Computed values

PBEsol gives In3AgGa4S8 (P4/m) (remark: doubtful) an extinction coefficient at 589 nm of 0.567.